Calculated properties

r²SCAN with HSE06 band edges gives a substitutional Be impurity at the B site in CaAlO(BO<sub>3</sub>) (Ccc2) an emission FWHM at room temperature for electron capture in charge state 0 of 0.82 eV.
r²SCAN with HSE06 band edges gives P on S's site in Au3SbS3 (R3c) an emission linewidth at room temperature for hole capture by the -1 charge state of 0.23 eV.
r²SCAN with HSE06 band edges predicts that a substitutional Sn impurity at the Te site in paratellurite (tellurium dioxide) (remark: further charges may be stable) has an emission linewidth at room temperature for hole capture by the -1 charge state of 0.63 eV.
r²SCAN with HSE06 band edges predicts that a substitutional Zr impurity at the La site in Ca<sub>2</sub>LaNbO<sub>6</sub> (Pc) (remark: further charges may be stable) has an emission linewidth at room temperature for hole capture by the 0 charge state of 0.66 eV.
r²SCAN+rVV10 with HSE06 band edges predicts that a substitutional Al impurity at the Sn site in Cs<sub>2</sub>CdSn<sub>3</sub>Se<sub>8</sub> (P2<sub>1</sub>2<sub>1</sub>2<sub>1</sub>) (on the 4a site, fractional coordinates 0.23, 0.43, 0.98) (remark: further charges may be stable) has an emission FWHM at room temperature for electron capture in charge state 0 of 0.43 eV.
r²SCAN with HSE06 band edges predicts that a Fe vacancy in FeSi<sub>4</sub>As<sub>4</sub> (P1) has an emission linewidth at room temperature for hole capture by the -1 charge state of 0.21 eV.
r²SCAN+rVV10 with HSE06 band edges predicts that a substitutional Ba impurity at the Rb site in RbTi<sub>2</sub>Br<sub>9</sub> (P2/c) has an emission linewidth at room temperature for hole capture by the 0 charge state of 0.31 eV.
r²SCAN with HSE06 band edges gives a substitutional Fe impurity at the Ga site in GaAlN<sub>2</sub> (Pmc2<sub>1</sub>) an emission linewidth at room temperature for hole capture by the -1 charge state of 0.51 eV.
r²SCAN with HSE06 band edges predicts that a Mg vacancy in Mg<sub>2</sub>(BO<sub>3</sub>)F (Pnma) (direct coordinates 0.13 0.25 0.57, Wyckoff symbol 4c) (remark: further charges may be stable) has an emission FWHM at room temperature for electron capture in charge state -1 of 0.86 eV.
r²SCAN+rVV10 with HSE06 band edges gives a substitutional Cr impurity at the Y site in YAuS<sub>2</sub> (R-3m) an emission linewidth at room temperature for hole capture by the -1 charge state of 0.40 eV.
r²SCAN with HSE06 band edges predicts that a substitutional Sn impurity at the Bi site in SrBi<sub>6</sub>O<sub>4</sub>(PO<sub>4</sub>)<sub>4</sub> (P-1) (2i Wyckoff site with reduced coordinates (0.19, 0.7, 0.67)) (remark: further charges may be stable) has an emission FWHM at room temperature for electron capture in charge state 0 of 0.72 eV.
r²SCAN with HSE06 band edges predicts that a substitutional Nb impurity at the Si site in silicon pyrophosphate (P6<sub>3</sub>/m) (remark: further charges may be stable) has an emission FWHM at room temperature for electron capture in charge state +1 of 0.82 eV.